Calculated properties

formula & symmetry & case & method & result \\
\hline
Mg2TaN3 & Cmc21, no. 36 & conduction electrons & HSE06 + spin-orbit coupling & highest power factor over relaxation time (300 K) 7.4 ×10¹⁰ W/(m K² s); highest power factor over relaxation time (600 K) 22 ×10¹⁰ W/(m K² s); highest power factor over relaxation time (900 K) 35 ×10¹⁰ W/(m K² s) \\
RbBaCl3 & R-3, no. 148 & on the lattice of RbPbCl3 & evGW0@r2SCAN & theoretical band gap 8.22 eV \\
Cr5B2P & I4/mcm, no. 140 & - & r2SCAN & elastic constant (C11) 435 GPa; elastic constant (C12) 78.1 GPa; elastic constant (C13) 62.1 GPa; elastic constant (C33) 357 GPa; elastic constant (C44) 161 GPa; elastic constant (C66) 151 GPa \\
Ba2ScGaS5 & Cmc21, no. 36 & - & r2SCAN+rVV10 & bulk modulus 50 GPa \\
NaNiAsO4 & R-3 & - & HSE06 & theoretical band gap 4.75 eV \\
aluminum oxychloride & Pca21, no. 29 & ultrathin sheet, 2 layers & rVV10 & electron effective mass 0.46 electron masses \\
Li3Ga & Fm-3m, no. 225 & - & SevenNet-l3i5 (machine-learned potential) & volume 16.0 Å³ per atom \\
film of Ta2Ni (110) (I4/mcm) on Ca3BN3 (110) (P4/mmm) & - & - & r2SCAN+rVV10 & shortest distance across 2.19 Å; interface dipole 2.46 eV \\
alpha-tin monoxide & - & V_Sn-H_i & HSE06 & net spin moment (charge -1) 0 μB \\
YbPdIn2 & Cmcm, no. 63 & (010) surface plane, terminated by Pd over 2 In & r2SCAN & surface energy 1.03 J/m² \\
lead zirconate & Cm, no. 8 & hole transport & HSE06 + spin-orbit coupling & highest power factor over relaxation time (300 K) 8.9 ×10¹⁰ W/(m K² s); highest power factor over relaxation time (600 K) 29 ×10¹⁰ W/(m K² s); highest power factor over relaxation time (900 K) 49 ×10¹⁰ W/(m K² s) \\
C16H20S2Si2 & P21/c, no. 14 & - & r2SCAN+rVV10 & bulk over shear modulus 1.74; longitudinal sound speed 3.72 km/s; transverse sound speed 2.12 km/s; mean sound speed 2.36 km/s; Debye temperature 320 K; minimum lattice thermal conductivity 0.92 W/(m K) \\
CuFeV4O12 & C2, no. 5 & - & r2SCAN+U and HSE06 & strongest infrared line 674 cm-1; strongest infrared line's intensity 8703 km/mol; total infrared intensity 23167 km/mol; highest polar longitudinal frequency 982 cm-1 \\
Y3CAs & Cmcm, no. 63 & - & r2SCAN & formation energy -0.95 eV per atom \\
YCr2O6 & P-31m, no. 162 & point defect Mn_Cr, 1 in 6 & SCAN+rVV10 & density of states within about 0.4 eV of the Fermi level 0.391 states/eV per atom; spin polarisation near the Fermi level 100 %; net spin moment of the cell 10 μB; largest spin moment on one atom 2.695 μB \\
SiO2 & Cc & - & r2SCAN + spin-orbit coupling & valence spin splitting 1 meV; conduction spin splitting 0.00 meV \\